Simulation summary

RbRh5S8 (C2/m) / r²SCAN / rubidium 4p occupation number per atom 6.0 / occupied Rb 4p band centre relative to the VBM -11.55 eV / rhodium 4d occupation number per atom 7.8 / occupied Rh 4d band centre relative to the VBM -2.79 eV / sulfur 3p occupation number per atom 4.4 / occupied S 3p band centre relative to the VBM -3.82 eV
orthorhombic Lu2Mo3Si4 (Pnma) / r²SCAN / silicon 3p occupation number per atom 2.8 / occupied Si 3p band center relative to the Fermi level -3.72 eV
rhombohedral Sr5In9 (R-3m) / r²SCAN / indium 5s occupation number per atom 1.3 / occupied In 5s band center relative to the Fermi level -5.36 eV / indium 5p occupation number per atom 2.5 / occupied In 5p band center relative to the Fermi level -2.43 eV
orthorhombic Tl2TeS3 (Pnma) / r2SCAN+rVV10 / thallium 6s occupation number per atom 1.9 / occupied Tl 6s band centre relative to the VBM -4.31 eV / thallium 6p occupation number per atom 1.0 / tellurium 5s occupation number per atom 1.8 / occupied Te 5s band centre relative to the VBM -12.02 eV / tellurium 5p occupation number per atom 3.2
tetragonal Ti10FeSb5 (I422) / r²SCAN / antimony 5p occupation number per atom 3.8 / occupied Sb 5p band center relative to the Fermi level -3.89 eV
monoclinic K2Tl3NpO6 (C2/m) / r²SCAN / neptunium 6d occupation number per atom 1.8 / occupied Np 6d band centre relative to the VBM -3.85 eV / neptunium 5f occupation number per atom 3.5 / occupied Np 5f band centre relative to the VBM -2.27 eV / oxygen 2p occupation number per atom 4.7 / occupied O 2p band centre relative to the VBM -2.34 eV
orthorhombic Ac2FeN3 (Immm) / r²SCAN / iron 3d occupation number per atom 6.2 / occupied Fe 3d band centre relative to the VBM -3.07 eV / actinium 6d occupation number per atom 1.4 / occupied Ac 6d band centre relative to the VBM -2.25 eV / actinium 5f occupation number per atom 0.4 / occupied Ac 5f band centre relative to the VBM -2.09 eV
orthorhombic ScZr5Al2 (Pbam) / r²SCAN / scandium 3d occupation number per atom 1.8 / occupied Sc 3d band center relative to the Fermi level -1.31 eV / zirconium 4d occupation number per atom 3.2 / occupied Zr 4d band center relative to the Fermi level -1.48 eV / aluminum 3p occupation number per atom 2.4 / occupied Al 3p band center relative to the Fermi level -2.20 eV
Sc2Co2Ga (Immm) / r²SCAN / gallium 4p occupation number per atom 2.7 / occupied Ga 4p band center relative to the Fermi level -2.83 eV
CrF5 (P21) / r2SCAN+U+rVV10 / chromium 3d occupation number per atom 3.6 / occupied Cr 3d band centre relative to the VBM -4.50 eV / fluorine 2p occupation number per atom 5.4 / occupied F 2p band centre relative to the VBM -3.15 eV
tetragonal Ba2RhPd3Sb4 (P-4m2) / r²SCAN / antimony 5s occupation number per atom 1.7 / occupied Sb 5s band center relative to the Fermi level -9.62 eV / antimony 5p occupation number per atom 3.7 / occupied Sb 5p band center relative to the Fermi level -3.21 eV
tetragonal Ba2AuGa3Al4 (P-4m2) / r²SCAN / barium 5p occupation number per atom 5.9 / occupied Ba 5p band center relative to the Fermi level -13.42 eV / gold 5d occupation number per atom 9.6 / occupied Au 5d band center relative to the Fermi level -5.07 eV / gallium 4s occupation number per atom 1.2 / occupied Ga 4s band center relative to the Fermi level -6.48 eV
orthorhombic KNaS (Pnma) / r²SCAN / potassium 3p occupation number per atom 6.0 / occupied K 3p band centre relative to the VBM -13.19 eV / sulfur 3p occupation number per atom 5.4 / occupied S 3p band centre relative to the VBM -0.61 eV
tetragonal TlFeBr4 (I4_1/amd) / r2SCAN+U+rVV10 / thallium 6s occupation number per atom 2.0 / occupied Tl 6s band centre relative to the VBM -3.00 eV / thallium 6p occupation number per atom 0.8 / iron 3d occupation number per atom 5.9 / occupied Fe 3d band centre relative to the VBM -5.42 eV / bromine 4p occupation number per atom 5.4
Cs2ZrO3 (Cmcm) / r²SCAN / cesium 5p occupation number per atom 5.9 / occupied Cs 5p band centre relative to the VBM -7.26 eV / zirconium 4d occupation number per atom 2.0 / occupied Zr 4d band centre relative to the VBM -1.90 eV / oxygen 2p occupation number per atom 5.1 / occupied O 2p band centre relative to the VBM -1.09 eV
Sr2Mn2OSe2F2 (I4/mmm) / r²SCAN / fluorine 2p occupation number per atom 5.8 / occupied F 2p band centre relative to the VBM -5.96 eV
tetragonal YMg3Pt12 (P4/mmm) / r²SCAN / yttrium 4d occupation number per atom 2.3 / occupied Y 4d band center relative to the Fermi level -3.43 eV / platinum 5d occupation number per atom 9.0 / occupied Pt 5d band center relative to the Fermi level -3.24 eV
orthorhombic CoPuO4 (Cmmm) / r2SCAN+U / oxygen 2p occupation number per atom 4.6 / occupied O 2p band centre relative to the VBM -3.15 eV
Cu3MgNi4O12 (Im-3) / r2SCAN+U / copper 3d occupation number per atom 9.1 / occupied Cu 3d band center relative to the Fermi level -4.20 eV / nickel 3d occupation number per atom 8.0 / occupied Ni 3d band center relative to the Fermi level -3.84 eV / oxygen 2p occupation number per atom 5.0 / occupied O 2p band center relative to the Fermi level -3.47 eV
Y2Cu4ZnGe3 (P-4m2) / r²SCAN / germanium 4s occupation number per atom 1.5 / occupied Ge 4s band center relative to the Fermi level -9.15 eV / germanium 4p occupation number per atom 3.5 / occupied Ge 4p band center relative to the Fermi level -3.24 eV
orthorhombic YNiRh (Imma) / r²SCAN / yttrium 4d occupation number per atom 2.2 / occupied Y 4d band center relative to the Fermi level -2.63 eV / nickel 3d occupation number per atom 8.8 / occupied Ni 3d band center relative to the Fermi level -1.83 eV / rhodium 4d occupation number per atom 8.4 / occupied Rh 4d band center relative to the Fermi level -2.71 eV
trigonal RbCd2F6 (P-31m) / r²SCAN / rubidium 4p occupation number per atom 6.0 / occupied Rb 4p band center relative to the Fermi level -6.88 eV / cadmium 4d occupation number per atom 9.8 / occupied Cd 4d band center relative to the Fermi level -5.26 eV / fluorine 2p occupation number per atom 5.7 / occupied F 2p band center relative to the Fermi level -1.68 eV
monoclinic La3Rh4Ga4 (C2/m) / r²SCAN / gallium 4s occupation number per atom 1.2 / occupied Ga 4s band center relative to the Fermi level -6.65 eV / gallium 4p occupation number per atom 1.9 / occupied Ga 4p band center relative to the Fermi level -2.67 eV
orthorhombic La5RuGe2 (Pbam) / r²SCAN / germanium 4s occupation number per atom 1.4 / occupied Ge 4s band center relative to the Fermi level -7.76 eV / germanium 4p occupation number per atom 3.0 / occupied Ge 4p band center relative to the Fermi level -1.58 eV